First-principles data

SrGaPO (No. 186); DFT (r2SCAN); C$_V$ at 50 K 20.4 J/(mol K); C$_V$ at 100 K 46.4 J/(mol K); C$_V$ at 200 K 75.2 J/(mol K); C$_V$ at 298 K 86.4 J/(mol K); C$_V$ at 600 K 96.0 J/(mol K); C$_V$ at 1000 K 98.4 J/(mol K)
NaBiO$_2$ (No. 15); DFT (r2SCAN); C$_V$ at 50 K 24.8 J/(mol K); C$_V$ at 100 K 50.0 J/(mol K); C$_V$ at 200 K 76.4 J/(mol K); C$_V$ at 298 K 86.8 J/(mol K); C$_V$ at 600 K 96.0 J/(mol K); C$_V$ at 1000 K 98.4 J/(mol K)
FeN (F-43m); DFT (r2SCAN); C$_V$ at 50 K 4.8 J/(mol K); C$_V$ at 100 K 14.8 J/(mol K); C$_V$ at 200 K 29.0 J/(mol K); C$_V$ at 298 K 37.6 J/(mol K); C$_V$ at 600 K 46.2 J/(mol K); C$_V$ at 1000 K 48.4 J/(mol K)
ZnVO$_3$F (No. 11); DFT (r2SCAN); C$_V$ at 50 K 18.6 J/(mol K); C$_V$ at 100 K 50.4 J/(mol K); C$_V$ at 200 K 93.0 J/(mol K); C$_V$ at 298 K 114.6 J/(mol K); C$_V$ at 600 K 138.0 J/(mol K); C$_V$ at 1000 K 145.2 J/(mol K)
sulphotsumoite (Bi$_3$Te$_2$S); r²SCAN+rVV10; C$_V$ at 50 K 87.0 J/(mol K); C$_V$ at 100 K 126.0 J/(mol K); C$_V$ at 200 K 142.8 J/(mol K); C$_V$ at 298 K 146.4 J/(mol K); C$_V$ at 600 K 148.8 J/(mol K); C$_V$ at 1000 K 149.4 J/(mol K)
MgScInS4 (Imma); DFT (r2SCAN); C$_V$ at 50 K 34.3 J/(mol K); C$_V$ at 100 K 86.8 J/(mol K); C$_V$ at 200 K 140.7 J/(mol K); C$_V$ at 298 K 157.5 J/(mol K); C$_V$ at 600 K 170.1 J/(mol K); C$_V$ at 1000 K 172.9 J/(mol K)
CaNi$_2$F$_6$ (No. 162); r²SCAN+U; C$_V$ at 50 K 29.7 J/(mol K); C$_V$ at 100 K 85.5 J/(mol K); C$_V$ at 200 K 160.2 J/(mol K); C$_V$ at 298 K 190.8 J/(mol K); C$_V$ at 600 K 215.1 J/(mol K); C$_V$ at 1000 K 221.4 J/(mol K)
GaTiSbO$_6$ (No. 102); DFT (r2SCAN); C$_V$ at 50 K 14.4 J/(mol K); C$_V$ at 100 K 54.0 J/(mol K); C$_V$ at 200 K 123.3 J/(mol K); C$_V$ at 298 K 162.9 J/(mol K); C$_V$ at 600 K 205.2 J/(mol K); C$_V$ at 1000 K 216.9 J/(mol K)
Ba3MgPt2O9 (P63/mmc); DFT (r2SCAN); C$_V$ at 50 K 72 J/(mol K); C$_V$ at 100 K 154 J/(mol K); C$_V$ at 200 K 256 J/(mol K); C$_V$ at 298 K 306 J/(mol K); C$_V$ at 600 K 354 J/(mol K); C$_V$ at 1000 K 366 J/(mol K)
ZnP$_2$S$_6$ (No. 15); DFT (r2SCAN); C$_V$ at 50 K 50.4 J/(mol K); C$_V$ at 100 K 103.5 J/(mol K); C$_V$ at 200 K 162.9 J/(mol K); C$_V$ at 298 K 189.9 J/(mol K); C$_V$ at 600 K 214.2 J/(mol K); C$_V$ at 1000 K 220.5 J/(mol K)
FeOF (Pnma); r²SCAN+U; C$_V$ at 50 K 6.3 J/(mol K); C$_V$ at 100 K 23.1 J/(mol K); C$_V$ at 200 K 47.4 J/(mol K); C$_V$ at 298 K 59.1 J/(mol K); C$_V$ at 600 K 70.2 J/(mol K); C$_V$ at 1000 K 72.9 J/(mol K)
HgAs$_2$ (No. 164); r²SCAN+rVV10; C$_V$ at 50 K 41.4 J/(mol K); C$_V$ at 100 K 56.4 J/(mol K); C$_V$ at 200 K 68.4 J/(mol K); C$_V$ at 298 K 71.7 J/(mol K); C$_V$ at 600 K 74.1 J/(mol K); C$_V$ at 1000 K 74.4 J/(mol K)
YbAuSb (No. 186); DFT (r2SCAN); C$_V$ at 50 K 46.5 J/(mol K); C$_V$ at 100 K 64.8 J/(mol K); C$_V$ at 200 K 72.0 J/(mol K); C$_V$ at 298 K 73.5 J/(mol K); C$_V$ at 600 K 74.4 J/(mol K); C$_V$ at 1000 K 74.7 J/(mol K)
Cr2Se3 (P-31c); DFT (r2SCAN); C$_V$ at 50 K 30.0 J/(mol K); C$_V$ at 100 K 75.0 J/(mol K); C$_V$ at 200 K 108.0 J/(mol K); C$_V$ at 298 K 116.5 J/(mol K); C$_V$ at 600 K 122.5 J/(mol K); C$_V$ at 1000 K 124.0 J/(mol K); vs measured: Cr2Se3 (γ): heat capacity = 122.9 J/(mol K) (298.15 K)
Pd2NdSi2 (No. 139); DFT (r2SCAN); C$_V$ at 50 K 36.5 J/(mol K); C$_V$ at 100 K 74.5 J/(mol K); C$_V$ at 200 K 105.5 J/(mol K); C$_V$ at 298 K 115.0 J/(mol K); C$_V$ at 600 K 122.0 J/(mol K); C$_V$ at 1000 K 124.0 J/(mol K)
Sr3CaRhO6 (R-3c); DFT (r2SCAN); C$_V$ at 50 K 36 J/(mol K); C$_V$ at 100 K 106 J/(mol K); C$_V$ at 200 K 191 J/(mol K); C$_V$ at 298 K 229 J/(mol K); C$_V$ at 600 K 262 J/(mol K); C$_V$ at 1000 K 270 J/(mol K)
Fe$_5$B$_2$P (No. 140); DFT (r2SCAN); C$_V$ at 50 K 16.0 J/(mol K); C$_V$ at 100 K 67.2 J/(mol K); C$_V$ at 200 K 132.8 J/(mol K); C$_V$ at 298 K 161.6 J/(mol K); C$_V$ at 600 K 188.0 J/(mol K); C$_V$ at 1000 K 195.2 J/(mol K)
TlBiSe2 (R-3m); r²SCAN+rVV10; C$_V$ at 50 K 62.0 J/(mol K); C$_V$ at 100 K 86.8 J/(mol K); C$_V$ at 200 K 96.0 J/(mol K); C$_V$ at 298 K 98.0 J/(mol K); C$_V$ at 600 K 99.2 J/(mol K); C$_V$ at 1000 K 99.6 J/(mol K)
AgZn$_2$AlS$_4$ (No. 121); DFT (r2SCAN); C$_V$ at 50 K 51.2 J/(mol K); C$_V$ at 100 K 101.6 J/(mol K); C$_V$ at 200 K 156.8 J/(mol K); C$_V$ at 298 K 177.6 J/(mol K); C$_V$ at 600 K 193.6 J/(mol K); C$_V$ at 1000 K 197.6 J/(mol K)
SnVS3 (Pnma); r²SCAN+rVV10; C$_V$ at 50 K 31.5 J/(mol K); C$_V$ at 100 K 68.5 J/(mol K); C$_V$ at 200 K 103.5 J/(mol K); C$_V$ at 298 K 114.5 J/(mol K); C$_V$ at 600 K 122.0 J/(mol K); C$_V$ at 1000 K 123.5 J/(mol K)
FePt$_2$O$_6$ (No. 162); DFT (r2SCAN); C$_V$ at 50 K 22.5 J/(mol K); C$_V$ at 100 K 63.9 J/(mol K); C$_V$ at 200 K 128.7 J/(mol K); C$_V$ at 298 K 167.4 J/(mol K); C$_V$ at 600 K 207.0 J/(mol K); C$_V$ at 1000 K 217.8 J/(mol K)
H-type La$_2$Si$_2$O$_7$; DFT (r2SCAN); C$_V$ at 50 K 33 J/(mol K); C$_V$ at 100 K 85 J/(mol K); C$_V$ at 200 K 152 J/(mol K); C$_V$ at 298 K 191 J/(mol K); C$_V$ at 600 K 244 J/(mol K); C$_V$ at 1000 K 262 J/(mol K)
PdTiO$_4$ (No. 65); DFT (r2SCAN); C$_V$ at 50 K 9.6 J/(mol K); C$_V$ at 100 K 36.6 J/(mol K); C$_V$ at 200 K 82.8 J/(mol K); C$_V$ at 298 K 109.2 J/(mol K); C$_V$ at 600 K 136.8 J/(mol K); C$_V$ at 1000 K 144.6 J/(mol K)
LaBiO$_4$ (No. 15); DFT (r2SCAN); C$_V$ at 50 K 24.6 J/(mol K); C$_V$ at 100 K 58.2 J/(mol K); C$_V$ at 200 K 102.0 J/(mol K); C$_V$ at 298 K 122.4 J/(mol K); C$_V$ at 600 K 141.6 J/(mol K); C$_V$ at 1000 K 146.4 J/(mol K)